According to HSE06, amorphous Si39Ta38Al17Y6 oxynitride with 17% N (remark: a learned potential made the glass) has a calculated band gap E$_{g}$ including band-tail states of 3.976 eV.

According to HSE06, silicon magnesium oxynitride glass (Mg/(Si+Mg) = 0.18, N/(N+O) = 0.38) (remark: a learned potential made the glass) has a calculated band gap E$_{g}$ including band-tail states of 4.354 eV.

According to HSE06, amorphous Si93Ti7 oxynitride with 23% N (remark: a learned potential made the glass) has a calculated band gap E$_{g}$ including band-tail states of 3.224 eV.

At the r2SCAN level, La$_{0.42}$Si$_{0.4}$Y$_{0.1}$Ti$_{0.08}$O$_{1.74}$ glass (remark: a learned potential made the glass) shows a calculated band gap E$_{g}$ including band-tail states of 3.927 eV.

At the HSE06 level, silicon yttrium strontium oxynitride glass (Y/(Si+Y+Sr) = 0.23, Sr/(Si+Y+Sr) = 0.22, N/(N+O) = 0.35) (remark: a learned potential made the glass) shows a calculated band gap E$_{g}$ including band-tail states of 4.146 eV.

According to HSE06, amorphous Si88Al12 oxynitride with 19% N (remark: a learned potential made the glass) has a calculated band gap E$_{g}$ including band-tail states of 5.017 eV.

At the HSE06 level, silicon scandium lanthanum oxynitride glass (Sc/(Si+Sc+La) = 0.22, La/(Si+Sc+La) = 0.14, N/(N+O) = 0.27) (remark: a learned potential made the glass) shows a calculated band gap E$_{g}$ including band-tail states of 4.405 eV.

At the HSE06 level, Si$_{0.69}$Y$_{0.31}$O$_{1.845}$ glass (remark: a learned potential made the glass) shows a calculated band gap E$_{g}$ including band-tail states of 5.771 eV.

At the HSE06 level, amorphous Si47Al30Y23 oxynitride with 13% N (remark: a learned potential made the glass) shows a calculated band gap E$_{g}$ including band-tail states of 4.843 eV.